1. amorphous Al0.61La0.25Zr0.14O1.57: r2SCAN+rVV10 (remark: a learned potential made the glass) vibrational entropy at 300 K 2.10 k_B per atom, zero-point energy 77.3 meV/atom
2. Mo2Rh2Pt (space group C2/c): DFT (r2SCAN) energy above hull 80 meV/atom, cohesive energy 5.78 eV/atom, states at Fermi level 0.80 per eV per atom, unenhanced Sommerfeld coefficient 9.40 mJ/(mol K²), density 13.45 g/cm³, formation energy with spin-orbit coupling -0.212 eV/atom
3. K3Hg2IrO6 (space group No. 12): DFT (r2SCAN) energy above hull 39 meV/atom, cohesive energy 3.34 eV/atom, states at Fermi level 0.05 per eV per atom, unenhanced Sommerfeld coefficient 1.4 mJ/(mol K²), density 7.39 g/cm³, formation energy with spin-orbit coupling -1.042 eV/atom
4. NaFe2(HPO4)(PO4) (space group No. 2): r2SCAN+U vibrational entropy (50 K) 27 J/(mol K), vibrational entropy (100 K) 80 J/(mol K), vibrational entropy (200 K) 181 J/(mol K), vibrational entropy (298 K) 262 J/(mol K), vibrational entropy (600 K) 447 J/(mol K), vibrational entropy (1000 K) 605 J/(mol K)
5. Ti2Si (space group No. 140): DFT (r2SCAN) heat capacity at constant pressure at 300 K 66.6 J/(mol K), specific heat at 300 K 0.537 J/(g K), electrons part of heat capacity 0.9 J/(mol K)
6. HgGa4As4S (space group R3m): DFT (r2SCAN) vibrational entropy (50 K) 52 J/(mol K), vibrational entropy (100 K) 129 J/(mol K), vibrational entropy (200 K) 258 J/(mol K), vibrational entropy (298 K) 347 J/(mol K), vibrational entropy (600 K) 515 J/(mol K), vibrational entropy (1000 K) 641 J/(mol K)
7. Ti6ZnGe3 (space group No. 63): DFT (r2SCAN) energy above hull 82 meV/atom, cohesive energy 4.69 eV/atom, states at Fermi level 0.50 per eV per atom, unenhanced Sommerfeld coefficient 11.9 mJ/(mol K²), density 5.88 g/cm³
8. 1T-Ta2CS2 (space group P-3m1): r2SCAN+rVV10 volume at 300 K 16.16 Å³/atom, density at 300 K 9.00 g/cm³, static bulk modulus 57 GPa, bulk modulus at 0 K 54 GPa, bulk modulus at 300 K 52 GPa, heat capacity at constant pressure at 300 K 104.0 J/(mol K)
9. Ba2SnBiAs (space group No. 11): r2SCAN+rVV10 energy above hull 51 meV/atom, cohesive energy 3.67 eV/atom, states at Fermi level 0.08 per eV per atom, unenhanced Sommerfeld coefficient 0.95 mJ/(mol K²), density 5.73 g/cm³, formation energy with spin-orbit coupling -0.959 eV/atom
10. SrCa8Ir2 (space group No. 12): DFT (r2SCAN) energy above hull 53 meV/atom, cohesive energy 3.17 eV/atom, states at Fermi level 0.65 per eV per atom, unenhanced Sommerfeld coefficient 16.8 mJ/(mol K²), density 3.45 g/cm³, formation energy with spin-orbit coupling -0.179 eV/atom
11. CsGdTe4 (space group No. 125): r2SCAN+rVV10 isochoric heat capacity (50 K) 90.6 J/(mol K), isochoric heat capacity (100 K) 128.4 J/(mol K), isochoric heat capacity (200 K) 144.0 J/(mol K), isochoric heat capacity (298 K) 147.0 J/(mol K), isochoric heat capacity (600 K) 148.8 J/(mol K), isochoric heat capacity (1000 K) 149.4 J/(mol K)
12. X1-Nd2SiO5: DFT (r2SCAN) vibrational entropy (50 K) 11.2 J/(mol K), vibrational entropy (100 K) 40.8 J/(mol K), vibrational entropy (200 K) 104.0 J/(mol K), vibrational entropy (298 K) 157.6 J/(mol K), vibrational entropy (600 K) 273.6 J/(mol K), vibrational entropy (1000 K) 368.8 J/(mol K)
13. YSc2Ag (space group No. 71): DFT (r2SCAN) energy above hull 62 meV/atom, cohesive energy 3.86 eV/atom, states at Fermi level 1.32 per eV per atom, unenhanced Sommerfeld coefficient 12.48 mJ/(mol K²), density 4.85 g/cm³
14. PtSnSe4 (space group P2/m): r2SCAN+rVV10 isochoric heat capacity (50 K) 45.0 J/(mol K), isochoric heat capacity (100 K) 99.6 J/(mol K), isochoric heat capacity (200 K) 133.8 J/(mol K), isochoric heat capacity (298 K) 142.2 J/(mol K), isochoric heat capacity (600 K) 147.6 J/(mol K), isochoric heat capacity (1000 K) 148.8 J/(mol K)
15. L21 Ni2TiIn: DFT (r2SCAN) energy above hull 22 meV/atom, cohesive energy 4.47 eV/atom, states at Fermi level 0.87 per eV per atom, unenhanced Sommerfeld coefficient 8.16 mJ/(mol K²), density 8.33 g/cm³
16. MgHgSi2Sb4 (space group I-4): DFT (PBEsol) lowest optical phonon at the zone centre (negative if imaginary) 29.18 cm⁻¹, mean linear thermal expansion coefficient at 300 K 3.579 10⁻⁶/K, mean Grüneisen parameter at 300 K 0.411, heat capacity at constant pressure at 300 K 185.68 J/(mol K), entropy at 298.15 K 309.12 J/(mol K)
17. Eu2Fe2Ge2C (space group C2/m): DFT (r2SCAN) energy above hull 84 meV/atom, cohesive energy 4.53 eV/atom, states at Fermi level 0.76 per eV per atom, unenhanced Sommerfeld coefficient 12.53 mJ/(mol K²), density 7.51 g/cm³
18. BaGa4 (space group I4/mmm): DFT (r2SCAN) isochoric heat capacity (50 K) 53.5 J/(mol K), isochoric heat capacity (100 K) 96.0 J/(mol K), isochoric heat capacity (200 K) 116.0 J/(mol K), isochoric heat capacity (298 K) 121.0 J/(mol K), isochoric heat capacity (600 K) 123.5 J/(mol K), isochoric heat capacity (1000 K) 124.5 J/(mol K)
19. RuIr6Ni (space group P4/mmm): PBEsol+DMFT electronic heat capacity coefficient γ 20.552 mJ/(mol K²)
20. Zr4FeRh (space group No. 97): DFT (r2SCAN) energy above hull 62 meV/atom, cohesive energy 5.76 eV/atom, states at Fermi level 0.98 per eV per atom, unenhanced Sommerfeld coefficient 13.80 mJ/(mol K²), density 7.42 g/cm³
21. FeIr7 (space group No. 225): PBEsol+DMFT (remark: not the ground state) electronic heat capacity coefficient γ 30.344 mJ/(mol K²)
22. Fe3Al2Si (space group No. 164), +2% (0001) biaxial strain: PBEsol+DMFT electronic heat capacity coefficient γ 23.172 mJ/(mol K²)
23. PtNi2 (space group I41/amd), (001) surface, 5.5 Å film: PBEsol+DMFT (remark: doubtful: the k-mesh, or the interpolation on it, may be too coarse) electronic heat capacity coefficient γ 56.10 mJ/(mol K²)
24. CrMn2Co (space group No. 225), +2.4% (110) biaxial strain: PBEsol+DMFT electronic heat capacity coefficient γ 103.44 mJ/(mol K²)
25. ScZrPSe (space group R3m): DFT (r2SCAN) energy above hull 74 meV/atom, cohesive energy 5.55 eV/atom, states at Fermi level 0.27 per eV per atom, unenhanced Sommerfeld coefficient 2.52 mJ/(mol K²), density 5.18 g/cm³
26. BaPd2Bi2 (space group No. 11): r2SCAN+rVV10 energy above hull 0.0 meV/atom, cohesive energy 3.95 eV/atom, states at Fermi level 0.48 per eV per atom, unenhanced Sommerfeld coefficient 5.70 mJ/(mol K²), density 9.80 g/cm³, formation energy with spin-orbit coupling -0.671 eV/atom
27. TiAg2Al (space group No. 225): PBEsol+DMFT electronic heat capacity coefficient γ 6.068 mJ/(mol K²)
28. Ca2Pt4Al3Si (space group No. 115): DFT (r2SCAN) energy above hull 32 meV/atom, cohesive energy 5.30 eV/atom, states at Fermi level 0.45 per eV per atom, unenhanced Sommerfeld coefficient 10.6 mJ/(mol K²), density 8.86 g/cm³, formation energy with spin-orbit coupling -1.051 eV/atom
29. Mg3IrAg2 (space group No. 65): DFT (r2SCAN) energy above hull 14 meV/atom, cohesive energy 3.26 eV/atom, states at Fermi level 0.32 per eV per atom, unenhanced Sommerfeld coefficient 4.50 mJ/(mol K²), density 7.93 g/cm³, formation energy with spin-orbit coupling -0.252 eV/atom
30. inverse perovskite Sc3AlC: DFT (r2SCAN) mean linear thermal expansion coefficient at 300 K 7.252 10⁻⁶/K, mean Grüneisen parameter at 300 K 1.186, heat capacity at constant pressure at 300 K 107.70 J/(mol K), entropy at 298.15 K 114.45 J/(mol K)
31. MnCo2Ga4 (space group R-3m): r2SCAN, harmonic, at constant volume harmonic heat capacity at 298 K by r2SCAN 162.4 J/(mol K)
32. amorphous silicon-carbon-hydrogen (8 at.% Si, 66 at.% C and 26 at.% H, mass density 2.274 g cm⁻³): r2SCAN+rVV10 (remark: a learned potential made the glass) vibrational entropy at 300 K 0.717 k_B per atom, zero-point energy 193 meV/atom